1. BaAg2Se2 (space group #139): r2SCAN+rVV10 cell volume V 245.2 Å³, number of formula units Z 2